Simulation summary

Task: estimate the DFT-r2SCAN result for Sr<sub>2</sub>CaAg (Pnma).
Answer: unit-cell volume 643.7 Å³ and number of formula units Z 4

Q: What does DFT-r2SCAN give for thallium tungstate (P-1)?
A: The conventional cell volume (14 atoms) is 255.6 Å³ and the volume per atom is 18.26 Å³.

Q: What does PBE0 give for rubidium hydrosulfide (I4mm)?
A: The unit cell volume is 177.6 Å³ and the number of atoms in the cell is 6.

Task: estimate the DFT-r2SCAN result for Pt<sub>4</sub>SnGe (C2/c).
Answer: unit cell volume 421.2 Å³ and number of formula units Z 4

Q: What does DFT-r2SCAN give for KSi2N3 (Cmc21)?
A: The unit-cell volume (Z = 4) is 268.6 Å³ and the volume per atom is 11.19 Å³.

Task: estimate the DFT-r2SCAN result for In<sub>2</sub>AlSb<sub>3</sub> (Cmc2<sub>1</sub>).
Answer: cell volume 794.5 Å³, number of atoms in the cell 24 and volume per atom 33.10 Å³

Task: estimate the r2SCAN-L result for ScAgV<sub>2</sub>O<sub>7</sub> (C2).
Answer: cell volume V (22 atoms) 302.9 Å³

Q: What does DFT (LDA) give for molybdenum mononitride (I4/mmm)?
A: The volume of the unit cell (Z = 4) is 88.78 Å³.

Q: What does DFT-PBEsol give for tetragonal strontium stannate?
A: The volume of the conventional unit cell (Z = 4) is 264.4 Å³.

Q: What does PET-MAD (a learned potential that was trained on r2SCAN), at its own relaxed structure and not DFT's give for tetragonal thallium monoselenide?
A: The volume of the conventional unit cell is 472.6 Å³, the number of atoms in the cell is 16 and the volume per atom is 29.54 Å³.

Task: estimate the r2SCAN+U result for Rb3NiF6 (I4/m).
Answer: unit cell volume (20 atoms) 358.4 Å³

Q: What does r2SCAN+rVV10 give for Cs<sub>2</sub>HgGeTe<sub>4</sub> (I-42m)?
A: The unit cell volume (Z = 2) is 604.6 Å³.